Computed values

Compound; Symmetry; Method; Spin Hall conductivity in r2SCAN [ħ/e S/cm]; Spin Hall conductivity in r2SCAN with the spin along its own flow [ħ/e S/cm]
PdPt2Te3; P63/mmc, #194; r2SCAN, intrinsic part, bands filled at 300 K; 169; 276